Computed values

compound; space group; theory; ρλ along the worst axis [×10⁻¹⁶ Ω m²]
Mg3Ca5; P4/mmm, #123; r²SCAN; 14.2